{"formula": "HfSe₂Te₂Zr", "sg": "#6", "xc": "optB88-vdW", "unit cell volume [Å³]": 173.2, "number of formula units Z": 1, "volume per atom [Å³]": 28.87}
{"formula": "Mn₃Ta", "sg": "#156", "xc": "DFT (r2SCAN)", "unit-cell volume [Å³]": 168.4, "number of formula units Z": 3}
{"formula": "monoclinic O₃Sm₂", "xc": "DFT (PBEsol)", "volume of the unit cell [Å³]": 440.1, "number of atoms in the cell": 30}
{"formula": "Fr2LiAsS4", "sg": "Cmc21", "xc": "r²SCAN+rVV10", "volume of the unit cell [Å³]": 976.6, "number of formula units Z": 4}
{"formula": "alpha-tetrathiafulvalene (C₆H₄S₄)", "sg": "#14", "xc": "PET-OMAD-S+D3(BJ) (machine-learned potential)", "unit-cell volume [Å³]": 343.8, "number of atoms in the cell": 28, "volume per atom [Å³]": 12.28}
{"formula": "M-O₄TaTb", "xc": "DFT (r2SCAN)", "unit cell volume [Å³]": 296.6, "number of atoms in the cell": 24}
{"formula": "Ge₃O₈Si", "sg": "#65", "xc": "SCAN+rVV10", "cell volume V [Å³]": 213.2, "number of formula units Z": 2}
{"formula": "orthorhombic perovskite NaO₃U", "xc": "r²SCAN+U", "unit cell volume (20 atoms) [Å³]": 282.4}
{"formula": "HgLa₂O₄", "sg": "#12", "xc": "DFT (r2SCAN)", "cell volume V [Å³]": 495.3, "number of atoms in the cell": 28, "volume per atom [Å³]": 17.69}
{"formula": "Ca4In2Ga2P3N", "sg": "I4mm", "xc": "DFT (r2SCAN)", "cell volume V (Z = 2) [Å³]": 552.5}
{"formula": "Ca8CuGa2", "sg": "C2/m", "xc": "DFT (r2SCAN)", "cell volume [Å³]": 672.5, "number of atoms in the cell": 22}
{"formula": "BaFe₂O₆Pb", "sg": "#123", "xc": "DFT (PBEsol)", "conventional cell volume [Å³]": 114.9, "number of atoms in the cell": 10}
{"formula": "CuGaS₂", "sg": "#43", "xc": "WC", "unit-cell volume [Å³]": 594.1, "number of atoms in the cell": 32, "volume per atom [Å³]": 18.56}
{"formula": "La₄P₂SeV", "sg": "#10", "xc": "DFT (r2SCAN)", "remark": "not the ground state", "unit cell volume [Å³]": 231.2, "number of atoms in the cell": 8}
{"formula": "F₆InMoZn", "sg": "#149", "xc": "HISS", "cell volume [Å³]": 157.8, "number of formula units Z": 1}
{"formula": "C", "sg": "#206", "xc": "DFT-LDA", "conventional cell volume (16 atoms) [Å³]": 86.70}